Simulation summary

full-Heusler FeCo2Ga (1.5 GPa) was studied in DFT-LDA, where its mean density of states in a window of roughly ±0.2 eV centred on E_F equals 0.494 states/eV per atom, its avg. Fermi velocity v_F equals 3.866 10⁵ m/s, its spin polarization ratio near the Fermi energy equals -9.88 % and its maximum local spin moment equals 2.586 μ_B.

Within DFT-LDA, Ti2SnS3Se3 [P3m1] (uniaxial strain ∥ [1-100]: -0.5%) is found to have a mean density of states in a window of roughly ±0.2 eV centred on E_F of 0.191 states/eV per atom.